First-principles data

PBEsol+DMFT gives MgSc2Co (No. 123) a coefficient of the T-linear term in the electronic heat capacity of 11.952 mJ/(mol K²). GGA-PBEsol predicts that SrSO4 (No. 141) has a softest optical mode frequency at q = 0 (negative if unstable) of 80.88 cm-1, an average linear CTE at 300 K of 10.09 ppm/°C, a linear thermal expansion coefficient perpendicular to the c axis at 300 K of 10.27 ppm/°C, a linear thermal expansion coefficient parallel to the c axis at 300 K of 9.712 ppm/°C, a thermodynamic Grüneisen parameter γth at 300 K of 0.980 and an isobaric heat capacity at 300 K of 102.48 J/(mol K). In experiments on SrSO4 (Pnma), the heat capacity is 25.76 cal/(mol K) (298 K).